With r2SCAN meta-GGA, we obtain for Al2 Ga1 P3 in Imm2, #44 (4 GPa) a longest P–X distance (X = first-shell neighbor) of 2.336 Å and a relative volume variation of -3.991 %.
Calculations on ordered Ca₂Mg₀.₅Cd₀.₅PAs in Cm, #8 (under biaxial strain of -0.5% in the (001) plane) with HSE06 hybrid DFT yield a longest P–X distance (X = first-shell neighbor) of 2.941 Å and a relative change in the (001) interplanar spacing of 0.446 %.
Calculations on B3N2P in Fmm2 (at 1 GPa) with r²SCAN+D3(BJ) yield a longest P–X distance (X = first-shell neighbor) of 1.853 Å and a relative volume variation of -3.168 %.